DFT results

When interstitial H in Ba3ScSb3 in P21/c is calculated with r2SCAN+rVV10, against HSE06's band edges, the defect's deepest level, from the nearer band edge is 0.53 eV, the defect's donor level, below the conduction-band bottom is 1.06 eV, the defect's acceptor level, above the valence-band top is 0.53 eV and the formation energy of interstitial H⁺ at the valence-band top is 0.52 eV.